Within PET-OMAD-S+D3(BJ) (machine-learned potential), Ga2Al4P3As3 (space group Pmm2, orthorhombic) is found to have a lowest optical phonon frequency at Γ (imaginary shown as negative) of 55.19 1/cm.
Within r2SCAN+rVV10, C9H15F3O3 (space group P63, hexagonal) is found to have an electron density-of-states effective mass of 1.1 mₑ, a CB effective density of states at room temperature of 3.1e+19 cm⁻³, an energy separation to the next conduction band of 0.42 eV, a hole eff. mass of 9.3 mₑ, a hole DOS mass m_dh of 13 mₑ and an effective density of states for holes at room temperature of 1.2e+21 cm⁻³.